DFT results

Rb2LiFeF6 [No. 225] / r2SCAN+U / ⟨μ_spin(Fe)⟩ including induced moments: 5 Bohr magnetons
Y2OSe2 [No. 62] / r2SCAN shifted to the HSE06 gap / theoretical absorption onset energy minus bandgap: 0.43 eV / optical absorption edge at 10 μm⁻¹ (direct transitions only): 3.41 eV / α_dir(589 nm): 0.00 per μm / ideal solar cell efficiency for a 0.5 μm thick absorber with direct absorption only: 3.3 %
BaAgO2 [No. 63] / r²SCAN / intraband plasma frequency: 3.19 eV / rms band velocity at the Fermi level: 6.70 ×10⁵ m/s / ρλ: 32.3 ×10⁻¹⁶ Ω m² / ħω_p,min: 0.23 eV / maximum plasma energy ħω_p: 5.52 eV / ρλ product along the best axis: 10.8 ×10⁻¹⁶ Ω m²
Cs3Sb2I6Cl3 [No. 164] / r2SCAN+rVV10 / mean Bader atomic volume of cesium: 41.2 Å³ / mean Bader atomic volume of antimony: 21.6 Å³ / mean Bader atomic volume of iodine: 49.0 Å³ / mean Bader atomic volume of chlorine: 34.8 Å³
Ir3GaAl2 [No. 123] / r²SCAN / mean Bader atomic volume of iridium: 21.1 Å³ / mean Bader atomic volume of gallium: 9.6 Å³ / mean Bader atomic volume of aluminum: 4.2 Å³
CH3NH3AsO2·H2O [No. 4] / r2SCAN+rVV10 / average self-force constant of C: 854 N/m / average self-force constant of H: 237 N/m / average self-force constant of As: 415 N/m / average self-force constant of O: 315 N/m / average self-force constant of N: 927 N/m
ordered KAl0.5In0.5Te2 [No. 121] / WC / formation energy: -0.72 eV atom⁻¹
KNaHgSe2 [No. 13] / r2SCAN+rVV10 shifted to the HSE06 gap / principal refractive index at 589 nm (axis inclined 6° to c): 2.06 / n (E ∥ b, λ = 589 nm): 2.31 / refractive index n for 589 nm light polarised nearly normal to the b–c plane: 2.45
RaBr2F8 [No. 82] / r²SCAN / mean Bader atomic volume of radium: 27.4 Å³ / mean Bader atomic volume of bromine: 19.0 Å³ / mean Bader atomic volume of fluorine: 15.6 Å³
NaAcOCl2 [No. 129] / r²SCAN / zz component of the O electric-field-gradient tensor in its principal axis system: 0.59 ×10²¹ V/m² / quadrupole asymmetry parameter for oxygen: 0.00 / O quadrupolar coupling magnitude: 0.368 MHz / highest nuclear quadrupole resonance frequency of oxygen: 0.110 MHz
C16H10FNOS [No. 2] / r2SCAN+rVV10 / zz component of the F electric-field-gradient tensor in its principal axis system: 27.1 ×10²¹ V/m² / quadrupole asymmetry parameter for fluorine: 0.21
C15H13FN2S [No. 2] / r2SCAN+rVV10 shifted to the HSE06 gap / refractive index in the long-wavelength limit: 1.86 / optical dielectric constant: 3.47 / refractive index at a wavelength of 589 nm: 1.94 / optical birefringence (λ → ∞): 0.490 / birefringence Δn at 589 nm: 0.589 / V-number: 15
TaNi [No. 129] / r2SCAN+rVV10 / formation energy: -0.24 eV atom⁻¹
(001) PtPS surface [No. 198], t_film = 11.6 Å / HSE06 (remark: doubtful: this k-mesh is coarse for a metal) / surface electron affinity: 5.25 eV
La3Au3In8 [No. 12] / r²SCAN / Fermi-level density of states g(EF) in the presence of SOC: 0.40 per eV per atom
C8H7F3O6PbS [No. 2] / r2SCAN+rVV10 / occupation n_2p per C atom: 2.6 / occupied C 2p band centre relative to the VBM: -5.55 eV / occupation n_2p per O atom: 4.8 / occupied O 2p band centre relative to the VBM: -4.10 eV / occupation n_3p per S atom: 1.4 / occupied S 3p band centre relative to the VBM: -7.12 eV